Task: estimate the r2SCAN with spin–orbit coupling result for electron carriers in BiLaO₃ [R3c].
Answer: thermoelectric power (TEP) at 900 K with doping of 1e+18 per cubic centimetre -772 μV K⁻¹, thermoelectric power (TEP) at 900 K with doping of 1e+19 per cubic centimetre -573 μV K⁻¹, thermoelectric power (TEP) at 900 K with doping of 1e+20 per cubic centimetre -375 μV K⁻¹ and thermoelectric power (TEP) at 900 K with doping of 1e+21 per cubic centimetre -176 μV K⁻¹

Task: estimate the HSE06 with spin–orbit coupling result for p-type carriers in Sn₉TiO₂₀ [C2/m].
Answer: thermoelectric power (TEP) at 900 K with doping of 1e+18 per cubic centimetre 687 μV K⁻¹, thermoelectric power (TEP) at 900 K with doping of 1e+19 per cubic centimetre 488 μV K⁻¹, thermoelectric power (TEP) at 900 K with doping of 1e+20 per cubic centimetre 292 μV K⁻¹ and thermoelectric power (TEP) at 900 K with doping of 1e+21 per cubic centimetre 110 μV K⁻¹

Task: estimate the HSE06 with spin–orbit coupling result for electrons in Ag2MgSiSe4 [I-42m].
Answer: thermoelectric power (TEP) at 900 K with doping of 1e+18 per cubic centimetre -421 μV K⁻¹, thermoelectric power (TEP) at 900 K with doping of 1e+19 per cubic centimetre -230 μV K⁻¹ and thermoelectric power (TEP) at 900 K with doping of 1e+20 per cubic centimetre -85 μV K⁻¹

Q: What does r2SCAN with spin–orbit coupling give for p-type carriers in PbPt₅Si [P4/mmm] (remark: The undoped crystal's own electrons and holes change the coefficient by 10 μV/K or more up to 10²¹ per cm³ at 300 K, up to 10²¹ at 600 K and up to 10²¹ at 900 K, and the second set's often at heavier doping and lower temperature too. Those values, of which some even have their sign reversed, hang on the overlap, and on giving electrons and holes the same relaxation time. HSE06 gives these bands no gap)?
A: The thermoelectric power (TEP) at 900 K with doping of 1e+18 per cubic centimetre is -10 μV K⁻¹, the thermoelectric power (TEP) at 900 K with doping of 1e+19 per cubic centimetre is -10 μV K⁻¹, the thermoelectric power (TEP) at 900 K with doping of 1e+20 per cubic centimetre is -9 μV K⁻¹ and the thermoelectric power (TEP) at 900 K with doping of 1e+21 per cubic centimetre is 1 μV K⁻¹.